Computed values

With r²SCAN+rVV10, we obtain for LuSI [Pmmn] an energy above hull (E_hull) of 0.0 meV per atom, an E_coh per atom of 5.04 eV atom⁻¹, a density of 5.75 g/cm3 and a formation enthalpy with spin-orbit coupling of -1.988 eV atom⁻¹. Measurements on LuSI (hexagonal) find a density of 5.7 g/cm³ (X-ray density).

Calculations on TcSO6F [P21/c] with r²SCAN+rVV10 yield an average QTAIM charge of Tc of 2.62 e, an average QTAIM charge of S of 4.12 e, an average QTAIM charge of O of -1.00 e and an average QTAIM charge of F of -0.72 e.

Calculations on Ga2AlIn2As5 [No. 160] (constrained to the Ga2AlIn2Sb5 lattice) with PET-OMat-S (machine-learned potential) yield a lowest optical phonon frequency at Γ (imaginary shown as negative) of 36.48 1/cm.

Calculations on Pb2CdOsO6 [No. 14] with r²SCAN yield a ΔHf of -1.23 eV atom⁻¹.

Calculations on ScCuAuAl [F-43m] with r²SCAN yield an abs. cross section per particle volume (small sphere in water, 400–700 nm) of 19 μm²/μm³ and an abs. cross section per particle volume (small sphere in water, 700–1350 nm) of 4.9 μm²/μm³.

With r²SCAN, we obtain for KScO2 [No. 166] an electronic dielectric constant of 3.60, an ε_ion of 11.9, an index of refraction of 1.90, an optical anisotropy Δn of 0.168, an optical reflectivity at photon energies below Eg of 0.096 and an electronic polarizability volume of 6.05 Å³ per formula unit.

Calculations on NiRuP6 [No. 12] with r²SCAN (remark: metallic, and in good metals electrons carry most of the heat) yield a B/G ratio of 1.44, a longitudinal elastic wave velocity (vl) of 7.89 km/s, a transverse speed of sound of 4.74 km/s, an average sound speed v_avg of 5.24 km/s, a Debye temp. of 626 K and a minimum lattice thermal conductivity of 1.6 W/(m K).

Calculations on a (10-10)-oriented ScRhAs surface [No. 189] (22.7 Å slab) with r²SCAN+SOC yield a vacuum work function of 3.52 eV.